DFT results

formula  symmetry  case  functional  Fermi-level-referenced binding energy (BE) [eV]  ΔBE [eV]  core-level shift in the initial-state approximation [eV]  final-state contribution to the CLS [eV]
La7Pt3  P63mc  Pt 4f core level, reference: platinum, in space group 225  r2SCAN meta-GGA  71.98  0.91  0.23  0.68
η2-CuAl  C2/m  Cu 2p core level, reference: copper, in space group 225  r2SCAN meta-GGA  934.04  1.34  1.40  -0.07